Simulation summary

According to PET-OMat-S (machine-learned potential), MnNiCu5 (space group Cm) (remark: not the ground state; without LO-TO splitting) has a maximum zone-center phonon frequency (no LO-TO splitting) of 261 1/cm. According to r²SCAN+U, Ba2LaWO6 (space group C2/m) (remark: without LO-TO splitting) has a maximum zone-center phonon frequency (no LO-TO splitting) of 781 1/cm. At the r2SCAN meta-GGA level, Ga2B4As3Sb3 (space group P3m1) (remark: without LO-TO splitting) shows a maximum zone-center phonon frequency (no LO-TO splitting) of 657 1/cm. According to DFT (PBEsol), NbPt (space group Pnma) (remark: without LO-TO splitting) has a maximum zone-center phonon frequency (no LO-TO splitting) of 236 1/cm.